First-principles data

At the DFT-r2SCAN level, tetragonal La2MgIr4As3 (P-4m2, #115) shows a ΔE_hull of 83 meV per atom, a crystal binding energy relative to isolated atoms of 5.52 eV per atom, a density of states at the Fermi level of 0.34 per eV per atom, a band value of the electronic specific heat coefficient of 8.1 mJ/(mol K²), a density of 11.46 g cm⁻³ and a DFT+SOC formation energy of -0.831 eV per atom.
According to DFT-r2SCAN, hexagonal ScNi2In (P63/mmc, #194) has a ΔE_hull of 58 meV per atom, a crystal binding energy relative to isolated atoms of 4.34 eV per atom, a density of states at the Fermi level of 0.77 per eV per atom, a band value of the electronic specific heat coefficient of 7.28 mJ/(mol K²) and a density of 7.27 g cm⁻³.
At the DFT-r2SCAN level, monoclinic Ta2V4In3C3 (C2/c, #15) shows a ΔE_hull of 29 meV per atom, a crystal binding energy relative to isolated atoms of 5.82 eV per atom, a density of states at the Fermi level of 0.52 per eV per atom, a band value of the electronic specific heat coefficient of 14.6 mJ/(mol K²), a density of 9.27 g cm⁻³ and a DFT+SOC formation energy of -0.439 eV per atom.
At the DFT-r2SCAN level, tetragonal ordered LaNi2As0.5P1.5 (P-4m2, #115) shows a ΔE_hull of 63 meV per atom, a crystal binding energy relative to isolated atoms of 4.96 eV per atom, a density of states at the Fermi level of 0.38 per eV per atom, a band value of the electronic specific heat coefficient of 4.50 mJ/(mol K²) and a density of 7.15 g cm⁻³.
According to DFT-r2SCAN, tetragonal NbMo14Cr (P4/mmm, #123) has a ΔE_hull of 42 meV per atom, a crystal binding energy relative to isolated atoms of 5.53 eV per atom, a density of states at the Fermi level of 0.47 per eV per atom, a band value of the electronic specific heat coefficient of 17.8 mJ/(mol K²) and a density of 9.95 g cm⁻³.
According to DFT-r2SCAN, Ca3Y2Mg4 (P-3m1) has a ΔE_hull of 69 meV per atom, a crystal binding energy relative to isolated atoms of 2.39 eV per atom, a density of states at the Fermi level of 0.91 per eV per atom, a band value of the electronic specific heat coefficient of 19.17 mJ/(mol K²) and a density of 2.38 g cm⁻³.
According to DFT-r2SCAN, YMgZn5 (Pnma) has a ΔE_hull of 0.0 meV per atom, a crystal binding energy relative to isolated atoms of 2.20 eV per atom, a density of states at the Fermi level of 0.34 per eV per atom, a band value of the electronic specific heat coefficient of 5.60 mJ/(mol K²) and a density of 6.16 g cm⁻³.
At the DFT-r2SCAN level, LaNi5H7 (P63mc) shows a ΔE_hull of 80 meV per atom, a crystal binding energy relative to isolated atoms of 3.59 eV per atom, a density of states at the Fermi level of 0.31 per eV per atom, a band value of the electronic specific heat coefficient of 9.5 mJ/(mol K²) and a density of 6.88 g cm⁻³.
According to DFT-r2SCAN, trigonal Y9Al3N2 (P-3m1, #164) has a ΔE_hull of 52 meV per atom, a crystal binding energy relative to isolated atoms of 4.88 eV per atom, a density of states at the Fermi level of 0.71 per eV per atom, a band value of the electronic specific heat coefficient of 23.5 mJ/(mol K²) and a density of 4.57 g cm⁻³.
At the DFT-r2SCAN level, tetragonal YMg9Cu2 (I41/amd, #141) shows a ΔE_hull of 54 meV per atom, a crystal binding energy relative to isolated atoms of 2.31 eV per atom, a density of states at the Fermi level of 0.36 per eV per atom, a band value of the electronic specific heat coefficient of 10.2 mJ/(mol K²) and a density of 2.87 g cm⁻³.
At the DFT-r2SCAN level, monoclinic Ca3Zn3Ga (C2/m, #12) shows a ΔE_hull of 25 meV per atom, a crystal binding energy relative to isolated atoms of 2.27 eV per atom, a density of states at the Fermi level of 0.57 per eV per atom, a band value of the electronic specific heat coefficient of 9.38 mJ/(mol K²) and a density of 3.84 g cm⁻³.
At the r2SCAN+U level, hexagonal NiAuO2 (P63/mmc, #194) shows a ΔE_hull of 0.0 meV per atom, a density of states at the Fermi level of 0.52 per eV per atom, a band value of the electronic specific heat coefficient of 4.92 mJ/(mol K²), a density of 10.32 g cm⁻³ and a DFT+SOC formation energy of -0.773 eV per atom.